crystalline TaTi gate on a-ZrO$_2$, interfacial oxygen 2 nm⁻² by r2SCAN with HSE06 band edges (remark: a learned potential made the glass; doubtful) → hole barrier 4.096 eV
amorphous Al0.8Be0.2O1.4 on 4H-SiC by r2SCAN with hybrid band edges (remark: a learned potential made the glass) → hole barrier 2.979 eV
crystalline PtW gate on a-HfO$_2$ by r2SCAN with HSE06 band edges (remark: a learned potential made the glass; doubtful) → hole barrier 3.583 eV
crystalline Hf$_3$ZrC$_4$ gate on a-Al$_2$O$_3$, interfacial oxygen 2 nm⁻² by r2SCAN with HSE06 band edges (remark: a learned potential made the glass; doubtful) → hole barrier 3.078 eV
TiB$_2$/InGaAs$_2$(110) Schottky junction by r2SCAN with HSE06 band edges (remark: this method failed a lab check: a barrier's change between two contacts on one III–V crystal; this method failed a lab check: a barrier's change between two nitrides or other such compounds on Si or Ge) → hole barrier 0.83 eV
amorphous Sc0.6Hf0.4O1.7 on 4H-SiC by r2SCAN with hybrid band edges (remark: a learned potential made the glass) → hole barrier 2.196 eV
Ta3Pt on amorphous ZrO2 by r2SCAN with HSE06 band edges (remark: a learned potential made the glass; doubtful) → hole barrier 4.002 eV
Tc$_3$Al gate on a-Al$_2$O$_3$ by r2SCAN with HSE06 band edges (remark: a learned potential made the glass; doubtful) → hole barrier 4.243 eV
Nb3Cu on amorphous Al2O3 by r2SCAN with HSE06 band edges (remark: a learned potential made the glass; doubtful) → hole barrier 4.48 eV
crystalline Ti$_3$Zr gate on a-Al$_2$O$_3$ by r2SCAN with HSE06 band edges (remark: a learned potential made the glass; doubtful) → hole barrier 4.844 eV
crystalline AuPt gate on a-Al$_2$O$_3$, interfacial oxygen 2 nm⁻² by r2SCAN with HSE06 band edges (remark: a learned potential made the glass; doubtful) → hole barrier 2.664 eV
amorphous B0.9Hf0.1O1.55 on GaN by r2SCAN with hybrid band edges (remark: a learned potential made the glass) → hole barrier 1.943 eV
TaSi gate on a-ZrO$_2$ by r2SCAN with HSE06 band edges (remark: a learned potential made the glass; doubtful) → hole barrier 3.85 eV
a-SiO$_2$/4H-SiC(11-20) interface by r2SCAN with HSE06 band edges (remark: a learned potential made the glass; this method missed its lab check) → hole barrier 1.90 eV, photoemission threshold 4.66 eV [lab value: the interface of SiO2 with SiC (4H): valence band offset = 2.9 eV (SiC's edge is the higher, (0001) face, internal photoemission)]
Ca3Au on amorphous SiO2 by r2SCAN with HSE06 band edges (remark: a learned potential made the glass; doubtful) → hole barrier 6.073 eV
a-Zr$_{0.8}$Lu$_{0.2}$O$_{1.9}$/GaN interface by r2SCAN with hybrid band edges (remark: a learned potential made the glass) → hole barrier 0.967 eV
film of Pb(111) (Fm-3m) on Bi$_2$Se$_3$(0001) (R-3m) by r2SCAN+rVV10 with HSE06 band edges (remark: this method failed a lab check: a barrier's change between two metals on one substrate) → hole barrier 1.22 eV
a-Nd$_{0.6}$Al$_{0.4}$O$_{1.5}$/GaN interface by r2SCAN with hybrid band edges (remark: a learned potential made the glass; 4f levels left out) → hole barrier 0.877 eV
Pt$_3$Be gate on a-ZrO$_2$ by r2SCAN with HSE06 band edges (remark: a learned potential made the glass; doubtful) → hole barrier 2.947 eV
crystalline NbTa gate on a-ZrO$_2$, interfacial oxygen 2 nm⁻² by r2SCAN with HSE06 band edges (remark: a learned potential made the glass; doubtful) → hole barrier 4.007 eV
a-Ge$_{0.6}$Mg$_{0.4}$O$_{1.37}$N$_{0.15}$/GaN interface by r2SCAN with hybrid band edges (remark: a learned potential made the glass) → hole barrier 1.318 eV
amorphous Ca0.6Be0.4O1 on GaN by r2SCAN with hybrid band edges (remark: a learned potential made the glass) → hole barrier 1.244 eV
film of ScAl$_3$(111) (Pm-3m) on Bi$_2$GeTe$_4$(0001) (R-3m) by r2SCAN+rVV10 with HSE06 band edges (remark: this method failed a lab check: a barrier's change between two metals on one substrate) → hole barrier 0.805 eV
La$_3$Nb gate on a-HfO$_2$ by r2SCAN with HSE06 band edges (remark: a learned potential made the glass; doubtful) → hole barrier 4.642 eV